glassy aluminum silicon barium oxynitride (Al₀.₆₂Si₀.₃Ba₀.₀₈O₀.₉₀₈N₀.₄₆₈)
functional: r2SCAN+rVV10
remark: a learned potential made the glass
vibrational entropy S_vib at 300 K: 1.66 k_B per atom
ZPE: 94.2 meV/atom

La₃Ag₃Au (space group Imm2)
functional: DFT (r2SCAN)
energy above the convex hull: 48 meV/atom
atomisation energy per atom: 3.82 eV per atom
density of states at the Fermi energy: 0.81 per eV per atom
γ_bare: 13.37 mJ/(mol K²)
crystal density: 8.23 g/cm^3
ΔEf with SOC: -0.423 eV per atom

La6Pt3C (space group P21/c)
functional: DFT (r2SCAN)
energy above the convex hull: 55 meV/atom
atomisation energy per atom: 5.63 eV per atom
density of states at the Fermi energy: 0.85 per eV per atom
γ_bare: 20.0 mJ/(mol K²)
crystal density: 8.47 g/cm^3
ΔEf with SOC: -0.791 eV per atom

Ca₄ScTe₅ (space group I4/mmm)
functional: r2SCAN+rVV10
energy above the convex hull: 50 meV/atom
atomisation energy per atom: 4.32 eV per atom
density of states at the Fermi energy: 0.26 per eV per atom
γ_bare: 6.2 mJ/(mol K²)
crystal density: 4.62 g/cm^3
ΔEf with SOC: -1.755 eV per atom

La₂Pd₄Zn₃Al (space group P4̄m2)
functional: DFT (r2SCAN)
energy above the convex hull: 37 meV/atom
atomisation energy per atom: 3.95 eV per atom
density of states at the Fermi energy: 0.52 per eV per atom
γ_bare: 12.2 mJ/(mol K²)
crystal density: 7.94 g/cm^3

BaAu2Si2 (space group P4/nmm)
functional: DFT (r2SCAN)
energy above the convex hull: 65 meV/atom
atomisation energy per atom: 4.11 eV per atom
density of states at the Fermi energy: 0.46 per eV per atom
γ_bare: 5.35 mJ/(mol K²)
crystal density: 9.14 g/cm^3
ΔEf with SOC: -0.494 eV per atom

HfNb₂C₂ (space group R3̄m), double counting: fixed, bands: pbesol, kelvin: 600
functional: PBEsol+DMFT at 600 K with a fixed double counting
magnetic-ion contribution to the states at the poorer edge of the DMFT gap (0 if there is no gap or a wide band sets it): 0.00 %
electronic heat capacity coefficient by DMFT: 3.40 mJ/(mol K²)

CaRh₆B₄ (space group P6/mmm)
functional: r2SCAN, quasi-harmonic to first order, at constant pressure, with the electrons' part, if any
r2SCAN isobaric heat capacity at 300 K: 234 J/(mol K)

Zr₃Co₃₉Ga₃₈ (space group P4/m)
functional: a learned potential, harmonic, on a structure that the potential relaxed and DFT didn't
upper-to-lower edge frequency ratio of the lowest phonon band gap (machine-learning potential, 1 if no gap): 1.03
zero-point vibrational energy (ZPVE) from a machine-learning interatomic potential: 34.0 meV/atom
S_vib (298 K, MLIP): 2424 J/(mol K)

Hf₄AsN₄Te (space group P2/m)
functional: r2SCAN, harmonic
upper-to-lower edge frequency ratio of the lowest phonon band gap (r2SCAN, 1 if no gap): 1.82
vibrational zero-point energy at the r²SCAN level: 55.5 meV/atom
r²SCAN-calculated S_vib at 298 K: 260 J/(mol K)

HfPdPt₂ (space group P4/mmm)
functional: DFT (r2SCAN)
energy above the convex hull: 0.0 meV/atom
atomisation energy per atom: 6.53 eV per atom
density of states at the Fermi energy: 0.08 per eV per atom
γ_bare: 0.80 mJ/(mol K²)
crystal density: 17.55 g/cm^3
ΔEf with SOC: -1.060 eV per atom

LiCaGaN₂ (space group P2₁/c)
functional: DFT (r2SCAN)
phonon entropy at 50 K: 2.5 J/(mol K)
phonon entropy at 100 K: 15.5 J/(mol K)
phonon entropy at 200 K: 51.5 J/(mol K)
phonon entropy at 298 K: 85.5 J/(mol K)
phonon entropy at 600 K: 160.5 J/(mol K)
phonon entropy at 1000 K: 221.5 J/(mol K)

Sr₂GaGeN (space group P2₁/m)
functional: DFT (r2SCAN)
phonon entropy at 50 K: 18.5 J/(mol K)
phonon entropy at 100 K: 59.0 J/(mol K)
phonon entropy at 200 K: 123.5 J/(mol K)
phonon entropy at 298 K: 167.5 J/(mol K)
phonon entropy at 600 K: 250.5 J/(mol K)
phonon entropy at 1000 K: 313.5 J/(mol K)

Be3Mn4Ge3O12S (space group P-43n)
functional: r2SCAN+U
phonon entropy at 50 K: 25 J/(mol K)
phonon entropy at 100 K: 99 J/(mol K)
phonon entropy at 200 K: 262 J/(mol K)
phonon entropy at 298 K: 402 J/(mol K)
phonon entropy at 600 K: 727 J/(mol K)
phonon entropy at 1000 K: 1000 J/(mol K)

AlB₂ (space group P6/mmm)
functional: DFT (PBEsol)
linear CTE α_avg (300 K): 9.203 ppm/°C
Gruneisen gamma at 300 K: 1.626
constant-pressure heat capacity at 300 K: 48.66 J/(mol K)
entropy (298.15 K): 35.73 J/(mol K)
measured: heat capacity 43.64 J/(mol K) (AlB2 type), standard entropy 34.73 J/(mol K) (298.15 K)

CaNiPN, (100)-oriented film, slab thickness of about 7 Å, surface indexed in the ordered cell
functional: PBEsol+DMFT
Sommerfeld coefficient: 3.192 mJ/(mol K²)